Simulation summary

Formula, Symmetry, Theory, Result
Zr4Se3S, C2, SCAN+rVV10, conventional cell volume 310.3 Å³; number of atoms in the cell 16
InTa3, P4/mmm, PET-OMAD-S (machine-learned potential), conventional cell volume (Z = 1) 73.54 Å³; volume per atom 18.39 Å³
Mg3Sc2SiO8, Cm, rigid-ion Morse (force field), conventional cell volume (28 atoms) 312.2 Å³
Ag2BaSiSe4, I222, PBEsol, conventional cell volume (16 atoms) 404.2 Å³
B19 MoIr, Pmma, LDA, conventional cell volume 57.54 Å³; number of formula units Z 2
W2GeSi3, P4/nmm, r2SCAN, conventional cell volume 166.0 Å³; number of atoms in the cell 12
IrRu2W, Cmcm, MACE-MPA-0 (machine-learned potential), conventional cell volume (16 atoms) 233.2 Å³
Cs3BO3, P63/m, r²SCAN+rVV10, conventional cell volume (Z = 2) 321.0 Å³; volume per atom 22.93 Å³